Computed values

Task: estimate the r2SCAN+rVV10 shifted to the HSE06 gap result for K₂CuNbS₄ [#70].
Answer: lowest photon energy with direct absorption coefficient α_dir ≥ 1 μm⁻¹ 3.26 eV, theoretical absorption onset energy minus bandgap 0.27 eV, lowest photon energy with direct absorption coefficient α_dir ≥ 10 μm⁻¹ 3.44 eV, direct absorption coefficient at 589 nm 0.00 per μm and ideal solar cell efficiency for a 0.5 μm thick absorber with direct absorption only 2.3 %